{"formula": "C11H13NO3S", "sg": "P-1", "xc": "r2SCAN+rVV10", "⟨q_Bader⟩(C) [e]": 0.13, "⟨q_Bader⟩(H) [e]": 0.06, "⟨q_Bader⟩(O) [e]": -1.31, "⟨q_Bader⟩(N) [e]": -1.40, "⟨q_Bader⟩(S) [e]": 3.12}
{"formula": "hexagonal Mn1 Na6 Te4", "sg": "P63mc", "xc": "r2SCAN+rVV10", "mean vibrational wavenumber of the Na sublattice [1/cm]": 134, "mean vibrational wavenumber of the Mn sublattice [1/cm]": 159, "mean vibrational wavenumber of the Te sublattice [1/cm]": 81}
{"formula": "monoclinic Ni2 Sb3 Te1", "sg": "Pm", "xc": "DFT-r2SCAN", "elastic stiffness C11 [GPa]": 133, "elastic stiffness C12 [GPa]": 78.7, "elastic stiffness C13 [GPa]": 60.5, "elastic stiffness C22 [GPa]": 142, "elastic stiffness C23 [GPa]": 43.3, "elastic stiffness C33 [GPa]": 186}
{"formula": "tetragonal Cr2 Fe1 Ga1 N1", "sg": "P4/mmm", "xc": "DFT-PBEsol", "remark": "without LO-TO splitting", "top zone-centre optical mode [1/cm]": 645}
{"formula": "P4mm BaTiO3(210) on an I-42d AgGaTe2(110) substrate", "xc": "r2SCAN+rVV10", "work of interfacial separation [J/m²]": 0.80, "shortest nearest-neighbour distance across the interface [Å]": 1.85}
{"formula": "orthorhombic F5 Fe1 Ga1", "sg": "Immm", "xc": "r2SCAN+U", "nearest-neighbour bond length d(Ga–F) [Å]": 1.85, "nearest-neighbour bond length d(Fe–F) [Å]": 1.94}
{"formula": "rhombohedral As4 Ba2 Br1 Pr3", "sg": "R-3m", "case": "temperature: 300", "xc": "Boltzmann equation in r2SCAN+rVV10", "remark": "without scattering by electrons", "κl,avg (300 K, phonon BTE, r2SCAN) [W/m-K]": 3.76, "κ_lat along the lowest-conductivity axis (T = 300 K, r2SCAN+rVV10) [W/m-K]": 2.27, "κ_lat anisotropy (most conductive over least conductive direction) at T = 300 K in r2SCAN with a dispersion correction": 2}
{"formula": "monoclinic C7H6N2", "sg": "P21", "xc": "r2SCAN+rVV10", "incompressibility [GPa]": 13}